{"formula": "amorphous Si51Ca22B14Al13 oxide", "xc": "r²SCAN+rVV10", "remark": "a learned potential made the glass", "k_min(300 K) in the Cahill-Pohl model [W/m·K]": 1.0, "Cahill-Pohl minimum thermal conductivity at high temperature [W/m·K]": 1.2, "v_L [km/s]": 5.56, "transverse sound velocity [km/s]": 3.23}
{"formula": "amorphous MgO-doped ZnO (24 mol% MgO)", "xc": "r²SCAN+rVV10", "remark": "a learned potential made the glass", "k_min(300 K) in the Cahill-Pohl model [W/m·K]": 0.99, "Cahill-Pohl minimum thermal conductivity at high temperature [W/m·K]": 1.1, "v_L [km/s]": 5.47, "transverse sound velocity [km/s]": 2.65}
{"formula": "a-HfO2-Nb2O5-ZrO2 (molar ratio 61.4:13.6:25)", "xc": "r²SCAN+rVV10", "remark": "a learned potential made the glass", "k_min(300 K) in the Cahill-Pohl model [W/m·K]": 0.92, "Cahill-Pohl minimum thermal conductivity at high temperature [W/m·K]": 1.0, "v_L [km/s]": 4.88, "transverse sound velocity [km/s]": 2.53}
{"formula": "amorphous Sb50As19S31", "xc": "r²SCAN+rVV10", "remark": "a learned potential made the glass; its conductivities tend to be high", "k_min(300 K) in the Cahill-Pohl model [W/m·K]": 0.33, "Cahill-Pohl minimum thermal conductivity at high temperature [W/m·K]": 0.34, "v_L [km/s]": 2.65, "transverse sound velocity [km/s]": 1.48}
{"formula": "a-SiO2-SrO (molar ratio 91:9)", "xc": "r²SCAN+rVV10", "remark": "a learned potential made the glass", "k_min(300 K) in the Cahill-Pohl model [W/m·K]": 0.99, "Cahill-Pohl minimum thermal conductivity at high temperature [W/m·K]": 1.1, "v_L [km/s]": 5.51, "transverse sound velocity [km/s]": 3.29}
{"formula": "a-Ta2O5-ZrO2-La2O3-TeO2 (molar ratio 8.9:16.8:2.8:71.5)", "xc": "r²SCAN+rVV10", "remark": "a learned potential made the glass", "k_min(300 K) in the Cahill-Pohl model [W/m·K]": 0.64, "Cahill-Pohl minimum thermal conductivity at high temperature [W/m·K]": 0.67, "v_L [km/s]": 3.43, "transverse sound velocity [km/s]": 1.97}
{"formula": "a-Hf0.72Si0.19Zr0.09O0.8N0.8", "xc": "r²SCAN+rVV10", "remark": "a learned potential made the glass", "k_min(300 K) in the Cahill-Pohl model [W/m·K]": 0.98, "Cahill-Pohl minimum thermal conductivity at high temperature [W/m·K]": 1.1, "v_L [km/s]": 5.19, "transverse sound velocity [km/s]": 2.73}
{"formula": "amorphous In2O3/Ga2O3-doped ZnO (14.7 mol% In2O3 and 8 mol% Ga2O3)", "xc": "r²SCAN+rVV10", "remark": "a learned potential made the glass", "k_min(300 K) in the Cahill-Pohl model [W/m·K]": 0.92, "Cahill-Pohl minimum thermal conductivity at high temperature [W/m·K]": 1.0, "v_L [km/s]": 5.03, "transverse sound velocity [km/s]": 2.49}
{"formula": "a-La0.9Zr0.1O0.79N0.51", "xc": "r²SCAN+rVV10", "remark": "a learned potential made the glass", "k_min(300 K) in the Cahill-Pohl model [W/m·K]": 0.62, "Cahill-Pohl minimum thermal conductivity at high temperature [W/m·K]": 0.66, "v_L [km/s]": 4.16, "transverse sound velocity [km/s]": 2.08}
{"formula": "a-C46N30Si24 (ρ = 2.791 g/cm³)", "xc": "r²SCAN+rVV10", "remark": "a learned potential made the glass", "k_min(300 K) in the Cahill-Pohl model [W/m·K]": 1.7, "Cahill-Pohl minimum thermal conductivity at high temperature [W/m·K]": 2.8, "v_L [km/s]": 10.8, "transverse sound velocity [km/s]": 6.29}
{"formula": "a-Se51Ge29Sb20", "xc": "r²SCAN+rVV10", "remark": "a learned potential made the glass; its conductivities tend to be high", "k_min(300 K) in the Cahill-Pohl model [W/m·K]": 0.31, "Cahill-Pohl minimum thermal conductivity at high temperature [W/m·K]": 0.32, "v_L [km/s]": 2.54, "transverse sound velocity [km/s]": 1.41}
{"formula": "a-SiO2-SrO (molar ratio 85:15)", "xc": "r²SCAN+rVV10", "remark": "a learned potential made the glass", "k_min(300 K) in the Cahill-Pohl model [W/m·K]": 0.95, "Cahill-Pohl minimum thermal conductivity at high temperature [W/m·K]": 1.1, "v_L [km/s]": 5.31, "transverse sound velocity [km/s]": 3.08}
{"formula": "a-ZnO-SnO2-In2O3 (42.3 mol% SnO2 and 14.3 mol% In2O3, balance ZnO)", "xc": "r²SCAN+rVV10", "remark": "a learned potential made the glass", "k_min(300 K) in the Cahill-Pohl model [W/m·K]": 0.93, "Cahill-Pohl minimum thermal conductivity at high temperature [W/m·K]": 1.0, "v_L [km/s]": 5.05, "transverse sound velocity [km/s]": 2.54}
{"formula": "amorphous Ge17Ag10Se45S28", "xc": "r²SCAN+rVV10", "remark": "a learned potential made the glass; its conductivities tend to be high", "k_min(300 K) in the Cahill-Pohl model [W/m·K]": 0.31, "Cahill-Pohl minimum thermal conductivity at high temperature [W/m·K]": 0.32, "v_L [km/s]": 2.51, "transverse sound velocity [km/s]": 1.30}
{"formula": "amorphous Ti51Si35Ta14 oxide", "xc": "r²SCAN+rVV10", "remark": "a learned potential made the glass", "k_min(300 K) in the Cahill-Pohl model [W/m·K]": 0.95, "Cahill-Pohl minimum thermal conductivity at high temperature [W/m·K]": 1.1, "v_L [km/s]": 5.04, "transverse sound velocity [km/s]": 2.90}
{"formula": "a-Sb52Te48", "xc": "r²SCAN+rVV10", "remark": "a learned potential made the glass; its conductivities tend to be high", "k_min(300 K) in the Cahill-Pohl model [W/m·K]": 0.25, "Cahill-Pohl minimum thermal conductivity at high temperature [W/m·K]": 0.25, "v_L [km/s]": 2.30, "transverse sound velocity [km/s]": 1.23}
{"formula": "amorphous In64Sn18Zn13Si5 oxide", "xc": "r²SCAN+rVV10", "remark": "a learned potential made the glass", "k_min(300 K) in the Cahill-Pohl model [W/m·K]": 0.94, "Cahill-Pohl minimum thermal conductivity at high temperature [W/m·K]": 1.1, "v_L [km/s]": 5.18, "transverse sound velocity [km/s]": 2.62}
{"formula": "a-In0.78Ga0.17Sn0.05O1.525", "xc": "r²SCAN+rVV10", "remark": "a learned potential made the glass", "k_min(300 K) in the Cahill-Pohl model [W/m·K]": 0.90, "Cahill-Pohl minimum thermal conductivity at high temperature [W/m·K]": 1.0, "v_L [km/s]": 5.00, "transverse sound velocity [km/s]": 2.47}
{"formula": "amorphous C47Si46H7 at 2.418 g/cm³", "xc": "r²SCAN+rVV10", "remark": "a learned potential made the glass; the glass is under strong stress", "k_min(300 K) in the Cahill-Pohl model [W/m·K]": 1.5, "Cahill-Pohl minimum thermal conductivity at high temperature [W/m·K]": 2.2, "v_L [km/s]": 9.38, "transverse sound velocity [km/s]": 6.07}
{"formula": "a-Si0.7Al0.3O1.21N0.43", "xc": "r²SCAN+rVV10", "remark": "a learned potential made the glass", "k_min(300 K) in the Cahill-Pohl model [W/m·K]": 1.3, "Cahill-Pohl minimum thermal conductivity at high temperature [W/m·K]": 1.7, "v_L [km/s]": 7.53, "transverse sound velocity [km/s]": 4.33}
{"formula": "a-O60Sn20Zn20", "xc": "r²SCAN+rVV10", "remark": "a learned potential made the glass", "k_min(300 K) in the Cahill-Pohl model [W/m·K]": 0.99, "Cahill-Pohl minimum thermal conductivity at high temperature [W/m·K]": 1.1, "v_L [km/s]": 5.29, "transverse sound velocity [km/s]": 2.70}
{"formula": "a-Ta2O5-Y2O3 (molar ratio 89:11)", "xc": "r²SCAN+rVV10", "remark": "a learned potential made the glass", "k_min(300 K) in the Cahill-Pohl model [W/m·K]": 0.74, "Cahill-Pohl minimum thermal conductivity at high temperature [W/m·K]": 0.80, "v_L [km/s]": 4.04, "transverse sound velocity [km/s]": 2.13}
{"formula": "a-Ge50S39Si11", "xc": "r²SCAN+rVV10", "remark": "a learned potential made the glass; its conductivities tend to be high", "k_min(300 K) in the Cahill-Pohl model [W/m·K]": 0.51, "Cahill-Pohl minimum thermal conductivity at high temperature [W/m·K]": 0.54, "v_L [km/s]": 3.73, "transverse sound velocity [km/s]": 2.16}
{"formula": "a-Ta2O5-TiO2-PbO (molar ratio 29.9:40.3:29.9)", "xc": "r²SCAN+rVV10", "remark": "a learned potential made the glass", "k_min(300 K) in the Cahill-Pohl model [W/m·K]": 0.68, "Cahill-Pohl minimum thermal conductivity at high temperature [W/m·K]": 0.72, "v_L [km/s]": 3.72, "transverse sound velocity [km/s]": 1.97}